First-principles data

| compound | space group | theory | remark | net magnetic moment per f.u. [μB] |
|---|---|---|---|---|
| Ni5Co3O8 | Im-3m | r2SCAN+U | - | 0.00 |
| Fe2CoNi | #47 | DFT (LDA) | - | 6.74 |
| SrCaSi2P4 | #82 | HSEsol | - | 0.00 |
| barium gallate | #11 | DFT-r2SCAN | - | 0.00 |
| MgFePt2 | #123 | DFT-HSE06 | other calculations of this phase find no net moment | 4.09 |
| TiCr6P4 | P-6m2 | DFT-r2SCAN | - | 0.00 |
| Sn3S5 | #2 | r2SCAN+rVV10 | - | 0.00 |
| Heusler TiCo2Al | Fm-3m | DFT-HSE06 | doubtful | 1.00 |
| ThIrP | #194 | DFT-r2SCAN | - | 0.00 |
| LaPdAuInSn | #129 | DFT-PBE | - | 0.00 |
| Pb2CdF6 | #71 | PBE0 | - | 0.00 |
| Li2FeW2O8 | #2 | r2SCAN+rVV10 | - | 0.00 |
| BaSrNCl | #160 | r2SCAN+rVV10 | - | 0.00 |
| Co4Pt5 | #139 | DFT-PBEsol | - | 9.31 |
| Ca4Cu5O10 | #67 | r2SCAN+U | - | 0.00 |
| Mn2Ru5Co | #156 | DFT-PBEsol | another spin order may be lower | 0.52 |